According to r2SCAN+rVV10, InGaP2 (100) (P-4m2) [zincblende (110)] on top of AlGaAs2 (112) (P-4m2) [zincblende (110)], lattice match 4 has a work of separation of 1.92 J/m², a shortest distance across of 2.35 Å and an interface dipole of 0.17 eV.

According to r2SCAN+rVV10, I41/amd Sn(101) on Fm-3m TiN(100) has a work of separation of 0.951 J/m², a shortest distance across of 2.46 Å and a contact potential of 1.22 eV.

According to r2SCAN+rVV10, Ta3B2 (111) (P4/mbm) on top of InSe (0001) (R3m) (remark: this method failed a lab check: work of separation) has a work of separation of 1.89 J/m².

At the r2SCAN+rVV10 level, PtAl (100) (P2_13) on top of MgTiO3 (10-14) (R-3) (remark: this method failed a lab check: work of separation) shows a work of separation of 1.02 J/m².

At the r2SCAN+rVV10 level, LaGa2 (0001) (P6/mmm) on top of BaF2 (111) (Fm-3m) (remark: this method failed a lab check: work of separation) shows a work of separation of 0.743 J/m².

According to r2SCAN+rVV10, SrHg (100) (Pm-3m) on top of ZnGa2Te4 (100) (I-4) (remark: this method failed a lab check: work of separation) has a work of separation of 1.14 J/m².

According to r2SCAN+rVV10, Cu2ZnGeSe4 (101) (I-42m) on top of FeSe2 (101) (Pnnm) has a work of separation of 0.663 J/m², a shortest distance across of 2.38 Å and an interface dipole of 0.374 eV.

According to r2SCAN+rVV10, Li (100) (Im-3m) on top of TaNi2 (001) (I4/mmm) has a work of separation of 2.43 J/m², a shortest distance across of 2.39 Å and a contact potential of -2.17 eV.

At the r2SCAN+rVV10 level, Cu (111) in contact with fluorite-structured ThO2 (111) (remark: this method failed a lab check: a work of adhesion's change between two substrates) shows a work of separation of 1.00 J/m², a work of adhesion (at most twice the metal's surface energy) of 1.00 J/m² and a contact angle of 118 degrees.

According to r2SCAN+rVV10, NbSe2 (0001) (P6_3/mmc) on top of SrZnO2 (001) (Pnma) (remark: this method failed a lab check: work of separation) has a work of separation of 0.610 J/m².

At the r2SCAN+rVV10 level, Ag (001) in contact with Ti-terminated Mn5Si3-structured Ti5Si3 (10−11) shows a work of separation of 2.55 J/m², a work of adhesion (at most twice the metal's surface energy) of 2.55 J/m², a contact angle of 14 degrees and a spacing of 1.66 Å.

At the r2SCAN+rVV10 level, TaSb2 (10-1) (C2/m) on top of BeS (110) (F-43m) (remark: this method failed a lab check: work of separation) shows a work of separation of 0.22 J/m².

When Pb on BN (cubic) is measured, the work of adhesion is 0.19 J/m² (973 K, liquid metal, in vacuum, contact angle). According to r2SCAN+rVV10, Pb(111) on BN(0001) (layered boron nitride structure) (remark: this method failed its lab check) has a work of separation of 0.34 J/m², a work of adhesion (at most twice the metal's surface energy) of 0.34 J/m² and a contact angle of 105 degrees.

At the r2SCAN+rVV10 level, MoSi2 (101) (I4/mmm) on top of CrN (100) (Fm-3m) (remark: this method failed a lab check: work of separation) shows a work of separation of 2.13 J/m².

At the r2SCAN+rVV10 level, Pb (111) in contact with Ta-terminated TaN (0001) (tungsten carbide type) shows a work of separation of 2.70 J/m², a work of adhesion (at most twice the metal's surface energy) of 0.93 J/m², a contact angle of 0 degrees and a spacing of 2.51 Å.

At the r2SCAN+rVV10 level, CoS2 (100) (Pa-3) on top of Pd (100) (Fm-3m) shows a work of separation of 2.26 J/m², a shortest distance across of 2.29 Å and a contact potential of -0.370 eV.